Computed values

[r²SCAN] orthorhombic Fe6RhPd (Cmmm): unscreened free-electron (Drude) plasma energy = 5.37 eV, smallest principal value of unscreened ħω_p = 5.30 eV, −ε1/ε2 at 633 nm = 0.32, opaque-surface solar absorptance α_sol = 36 %, luminous transmittance T_lum for a 10 nm thin film = 24 %, spectral width of the hyperbolic regime = 0.00 eV
[r2SCAN+rVV10] monoclinic Cs2SnSe3 (C2/m), temperature: 300 K: κph ∥ a = 0.26 W m-1 K-1, lattice thermal conductivity along the b axis = 0.47 W m-1 K-1, κL along c = 0.26 W m-1 K-1
[r2SCAN+rVV10] monoclinic Ba3Ge4P6 (P21/m): single-crystal elastic constant C46 = 0.0 GPa
[r²SCAN] monoclinic Sc6P2SeS3 (C2/m): R at λ = 450 nm = 24 %, R at λ = 550 nm = 15 %, R at λ = 633 nm = 18 %, R at λ = 650 nm = 23 %
[r²SCAN] Y2HfS5 (Pnma): ΔE_hull = 12 meV per atom, atomisation energy per atom = 5.84 eV/atom, mass per unit volume = 5.29 g cm⁻³, ΔHf (incl. SOC) = -2.168 eV/atom
[r2SCAN+U+rVV10 shifted to the HSE06 gap] orthorhombic Cs2CrBr2Cl2 (Cmce): refractive index extrapolated to infinite wavelength = 1.76, high-frequency dielectric constant = 3.10, index of refraction n for 589 nm light = 1.82, long-wavelength birefringence = 0.039, birefringence at 589 nm = 0.087, Abbe value = 12
[r2SCAN+rVV10] hexagonal Cs6CaS4 (P63mc): Vzz(Ca) = 0.20 ×10²¹ V/m², quadrupole asymmetry parameter for calcium = 0.00, magnitude of CQ(Ca) = 0.200 MHz, frequency of the uppermost Ca NQR line = 0.043 MHz
[r²SCAN] monoclinic YMnZn11 (C2/m): bulk modulus K = 92 GPa